DFT results

At the Boltzmann equation in r2SCAN+rVV10 level, InAl4As5 (space group I-4m2) (temperature: 300) shows an isotropically averaged lattice contribution to the thermal conductivity at room temperature (vdW-corrected r2SCAN) of 26.2 W/mK, a worst-direction phonon thermal conductivity kph at room temperature (Boltzmann transport, r2SCAN) of 14.22 W/mK, a max-to-min anisotropy ratio of the phonon thermal conductivity at room temperature from r²SCAN BTE calculations of 2.27, an average frequency-normalised phonon linewidth at room temperature (Boltzmann transport, r2SCAN) of 0.37 % and a fractional contribution of intermode tunnelling to κph at room temperature from the phonon Boltzmann equation in r2SCAN of 0.31 %. At the Boltzmann equation in r2SCAN+rVV10 level, NaLiMgSiS4 (space group Pc) (temperature: 300) shows an isotropically averaged lattice contribution to the thermal conductivity at room temperature (vdW-corrected r2SCAN) of 2.27 W/mK, a worst-direction phonon thermal conductivity kph at room temperature (Boltzmann transport, r2SCAN) of 1.76 W/mK, a max-to-min anisotropy ratio of the phonon thermal conductivity at room temperature from r²SCAN BTE calculations of 1.75, an average frequency-normalised phonon linewidth at room temperature (Boltzmann transport, r2SCAN) of 2.70 % and a fractional contribution of intermode tunnelling to κph at room temperature from the phonon Boltzmann equation in r2SCAN of 13.00 %.